Ra₂Cu₂CmNbO₈ (P4/mmm); r²SCAN+U; field gradient Vzz (Nb): -8.04 ×10²¹ V/m²; field gradient's asymmetry (Nb): 0.00; quadrupole coupling size (Nb): 62.2 MHz; highest NQR line (Nb): 10.4 MHz
CaCdSn (P6̄2m); DFT-r2SCAN; field gradient Vzz (Ca): 1.60 ×10²¹ V/m²; field gradient's asymmetry (Ca): 0.69; quadrupole coupling size (Ca): 1.58 MHz; highest NQR line (Ca): 0.321 MHz; field gradient Vzz (Cd): -3.49 ×10²¹ V/m²; field gradient's asymmetry (Cd): 0.28
BaCa8Mg4 (I4/mmm); DFT-r2SCAN; field gradient Vzz (Ba): -1.93 ×10²¹ V/m²; field gradient's asymmetry (Ba): 0.00; quadrupole coupling size (Ba): 11.0 MHz; highest NQR line (Ba): 5.51 MHz; field gradient Vzz (Mg): 0.36 ×10²¹ V/m²; field gradient's asymmetry (Mg): 0.55
MgV(CO₃)₂ (R3̄); r²SCAN+U; field gradient Vzz (Mg): -0.37 ×10²¹ V/m²; field gradient's asymmetry (Mg): 0.00; quadrupole coupling size (Mg): 1.76 MHz; highest NQR line (Mg): 0.528 MHz; field gradient Vzz (V): -0.59 ×10²¹ V/m²; field gradient's asymmetry (V): 0.01
MnPtAuZn (P4mm); DFT-r2SCAN; field gradient Vzz (Mn): -0.95 ×10²¹ V/m²; field gradient's asymmetry (Mn): 0.00; quadrupole coupling size (Mn): 7.57 MHz; highest NQR line (Mn): 2.27 MHz; field gradient Vzz (Zn): -1.24 ×10²¹ V/m²; field gradient's asymmetry (Zn): 0.00
LiGaGe (P63mc); DFT-r2SCAN; field gradient Vzz (Li): 0.03 ×10²¹ V/m²; field gradient Vzz (Ga): 1.71 ×10²¹ V/m²; field gradient's asymmetry (Ga): 0.00; quadrupole coupling size (Ga): 7.08 MHz; highest NQR line (Ga): 3.54 MHz; field gradient Vzz (Ge): 2.75 ×10²¹ V/m²
ScZrZn₄ (Immm); DFT-r2SCAN; field gradient Vzz (Sc): -4.56 ×10²¹ V/m²; field gradient's asymmetry (Sc): 0.23; quadrupole coupling size (Sc): 24.3 MHz; highest NQR line (Sc): 5.17 MHz; field gradient Vzz (Zr): -5.72 ×10²¹ V/m²; field gradient's asymmetry (Zr): 0.24
ZnFeF4 (Cmmm); r²SCAN+U; field gradient Vzz (Zn): 3.87 ×10²¹ V/m²; field gradient's asymmetry (Zn): 0.90; quadrupole coupling size (Zn): 11.4 MHz; highest NQR line (Zn): 3.07 MHz; field gradient Vzz (Fe): 18.6 ×10²¹ V/m²; field gradient's asymmetry (Fe): 0.16
Ba6Mg23 (Fm-3m); DFT-r2SCAN; field gradient Vzz (Ba): 8.21 ×10²¹ V/m²; field gradient's asymmetry (Ba): 0.00; quadrupole coupling size (Ba): 46.8 MHz; highest NQR line (Ba): 23.4 MHz
Ca5FeSi6O18 (P-1); r²SCAN+U; field gradient Vzz (Fe): 16.6 ×10²¹ V/m²; field gradient's asymmetry (Fe): 0.58
Zr₅ZnGe₃ (P6₃/mcm); DFT-r2SCAN; field gradient Vzz (Zn): -1.63 ×10²¹ V/m²; field gradient's asymmetry (Zn): 0.00; quadrupole coupling size (Zn): 4.82 MHz; highest NQR line (Zn): 1.45 MHz; field gradient Vzz (Ge): -4.51 ×10²¹ V/m²; field gradient's asymmetry (Ge): 0.96
MnFeNi₄ (C2/m); DFT-r2SCAN; field gradient Vzz (Mn): -0.34 ×10²¹ V/m²; field gradient's asymmetry (Mn): 0.16; quadrupole coupling size (Mn): 2.68 MHz; highest NQR line (Mn): 0.800 MHz; field gradient Vzz (Fe): -1.53 ×10²¹ V/m²; field gradient's asymmetry (Fe): 0.54
Au5In4 (C2/m); DFT-r2SCAN; field gradient Vzz (In): -11.8 ×10²¹ V/m²; field gradient's asymmetry (In): 0.25; quadrupole coupling size (In): 220 MHz; highest NQR line (In): 36.5 MHz
TiCoIrPt (Pmmm); DFT-r2SCAN; field gradient Vzz (Ti): 1.43 ×10²¹ V/m²; field gradient's asymmetry (Ti): 0.82; quadrupole coupling size (Ti): 8.52 MHz; highest NQR line (Ti): 1.70 MHz; field gradient Vzz (Co): 3.52 ×10²¹ V/m²; field gradient's asymmetry (Co): 0.70
FrLuO₂ (P6₃/mmc); DFT-r2SCAN; field gradient Vzz (O): -0.58 ×10²¹ V/m²; field gradient's asymmetry (O): 0.00; quadrupole coupling size (O): 0.356 MHz; highest NQR line (O): 0.107 MHz
K₂LiU₂S₆ (C2/m); r²SCAN+rVV10; field gradient Vzz (K): -1.86 ×10²¹ V/m²; field gradient's asymmetry (K): 0.39; quadrupole coupling size (K): 2.71 MHz; highest NQR line (K): 1.39 MHz; field gradient Vzz (Li): -0.045 ×10²¹ V/m²; field gradient's asymmetry (Li): 0.83
RbScP2S7 (C2); r²SCAN+rVV10; field gradient Vzz (Rb): 3.10 ×10²¹ V/m²; field gradient's asymmetry (Rb): 0.58; quadrupole coupling size (Rb): 10.0 MHz; highest NQR line (Rb): 5.28 MHz; field gradient Vzz (Sc): -1.01 ×10²¹ V/m²; field gradient's asymmetry (Sc): 0.39
Ca3PdAu8 (R3m); DFT-r2SCAN; field gradient Vzz (Pd): -1.12 ×10²¹ V/m²; field gradient's asymmetry (Pd): 0.00; quadrupole coupling size (Pd): 17.8 MHz; highest NQR line (Pd): 5.35 MHz
Cs2Sr2SbP (P4mm); r²SCAN+rVV10; field gradient Vzz (Sr): -4.85 ×10²¹ V/m²; field gradient's asymmetry (Sr): 0.65; quadrupole coupling size (Sr): 35.8 MHz; highest NQR line (Sr): 5.75 MHz; field gradient Vzz (Sb): 5.79 ×10²¹ V/m²; field gradient's asymmetry (Sb): 0.00
LaWGe3 (P63/mmc); DFT-r2SCAN; field gradient Vzz (La): -1.28 ×10²¹ V/m²; field gradient's asymmetry (La): 0.00; quadrupole coupling size (La): 6.38 MHz; highest NQR line (La): 1.37 MHz; field gradient Vzz (W): -12.3 ×10²¹ V/m²; field gradient's asymmetry (W): 0.00
K₂CeI₄Br₂ (C2/m); r²SCAN+rVV10; field gradient Vzz (K): -1.04 ×10²¹ V/m²; field gradient's asymmetry (K): 0.14; quadrupole coupling size (K): 1.52 MHz; highest NQR line (K): 0.762 MHz; field gradient Vzz (Ce): -6.03 ×10²¹ V/m²; field gradient's asymmetry (Ce): 0.39
Co₂GaGe (P4/mmm); DFT-r2SCAN; field gradient Vzz (Co): -0.25 ×10²¹ V/m²; field gradient's asymmetry (Co): 0.00; quadrupole coupling size (Co): 2.59 MHz; highest NQR line (Co): 0.554 MHz; field gradient Vzz (Ga): 1.38 ×10²¹ V/m²; field gradient's asymmetry (Ga): 0.00
AgZn₈Ga₂ (C2/m); DFT-r2SCAN; field gradient Vzz (Ag): -5.72 ×10²¹ V/m²; field gradient's asymmetry (Ag): 0.09; field gradient Vzz (Ga): -7.24 ×10²¹ V/m²; field gradient's asymmetry (Ga): 0.81; quadrupole coupling size (Ga): 29.9 MHz; highest NQR line (Ga): 16.5 MHz
MgFeRh₄Ga₂ (P4/mmm); DFT-r2SCAN; field gradient Vzz (Rh): 0.82 ×10²¹ V/m²; field gradient's asymmetry (Rh): 0.00